Y2RhSi in Amm2, No. 38 by r²SCAN -> unit-cell volume 175.4 Å³, number of atoms in the cell 8
NbTi3Si2Ge2 in Pmm2, No. 25 by r²SCAN -> conventional cell volume (Z = 1) 125.8 Å³
CoPdSi in P63/mmc, No. 194 by SevenNet-l3i5 (machine-learned potential) -> volume of the conventional unit cell (6 atoms) 74.65 Å³
AsSe (arsenic monoselenide) in R-3m, No. 166 by vdW-DF3-opt2 -> volume of the unit cell (hexagonal axes, Z = 3) 130.3 Å³
ordered ZnS0.4Se0.4Te0.2 in I-4m2, No. 119 by PBE+D3(BJ) -> cell volume (20 atoms) 450.7 Å³
Cd5ZnS4Te2 in Cm, No. 8 by rev-vdW-DF2 -> cell volume V (24 atoms) 677.5 Å³
K2Pd2Ge in I4/mmm, No. 139 by r2SCAN+rVV10 -> volume of the unit cell (10 atoms) 255.6 Å³, volume per atom 25.56 Å³
NaTi4Ta5C8Sb2 in R-3m, No. 166 by r²SCAN -> volume of the conventional unit cell (hexagonal axes) 771.6 Å³, number of formula units Z 3
NbSbBr in P-6m2, No. 187 by rev-vdW-DF2 -> unit cell volume (6 atoms) 141.2 Å³
LuCu3Fe4O12 in Im-3, No. 204 by r2SCAN+U -> unit-cell volume 397.6 Å³, number of atoms in the cell 40, volume per atom 9.940 Å³
RbIn2TlSe4 in P-6m2, No. 187 by rSCAN -> unit cell volume 224.2 Å³, number of atoms in the cell 8
ordered Mg0.25Cd0.5Zn0.25Se in P-42m, No. 111 by PBEsol -> unit cell volume (8 atoms) 208.7 Å³
PbLaSbO6 in P6322, No. 182 by r²SCAN -> cell volume (18 atoms) 269.8 Å³
In2NAs in R3m, No. 160 by PBEsol -> unit cell volume (hexagonal axes, 12 atoms) 254.9 Å³
3C-SiC in F-43m by LDA -> volume of the conventional unit cell 80.59 Å³, number of atoms in the cell 8, volume per atom 10.07 Å³
AgGaSiO5 in Pnnm, No. 58 by r²SCAN -> volume of the unit cell (Z = 4) 413.1 Å³
AcMnSi in I41md by r²SCAN -> unit cell volume (Z = 4) 304.4 Å³
SnGe2 in P-6m2 by GFN1-xTB (tight binding) -> unit-cell volume 323.2 Å³, number of atoms in the cell 12
In4NAs3 in Amm2, No. 38 by r2SCAN+D3(BJ) -> unit-cell volume (16 atoms) 391.7 Å³
SbNO in Cc, No. 9 by PBEsol -> cell volume 242.0 Å³, number of formula units Z 4, volume per atom 20.17 Å³
Mg4Zn7O11 in Cc, No. 9 by r²SCAN -> cell volume V (Z = 4) 1040 Å³, volume per atom 11.82 Å³
CrBC in P-6m2, No. 187 by PBEsol -> cell volume V (Z = 1) 21.76 Å³
C14 HfAl2 in P63/mmc, No. 194 by optB86b-vdW -> cell volume V (12 atoms) 205.2 Å³
BaW2O6 in Cmcm, No. 63 by r2SCANh -> unit-cell volume (36 atoms) 501.8 Å³
NbW2Si6 in C222, No. 21 by r²SCAN -> unit-cell volume (Z = 2) 246.5 Å³
Li2PrBr3 in R3m, No. 160 by r²SCAN -> unit cell volume (hexagonal axes, Z = 3) 416.9 Å³, volume per atom 23.16 Å³
K2LiAlH6 in R-3m, No. 166 by r²SCAN -> volume of the conventional unit cell (hexagonal axes, Z = 6) 727.8 Å³
C30H37NO6 in P1, No. 1 by r2SCAN+rVV10 -> unit cell volume 600.9 Å³, number of atoms in the cell 74
trigonal lithium hexafluorozirconate by r2SCAN+rVV10 -> unit cell volume 97.02 Å³, number of atoms in the cell 9, volume per atom 10.78 Å³
CoAl (cobalt aluminide) in P213, No. 198 by EAM (force field) -> unit cell volume 111.7 Å³, number of formula units Z 4
Ti5Ge3 in P63/mcm, No. 193 by MS2 -> unit-cell volume 252.5 Å³, number of formula units Z 2
cubic cesium lead bromide in Pm-3m, No. 221 by PBEsol -> volume of the conventional unit cell (5 atoms) 201.9 Å³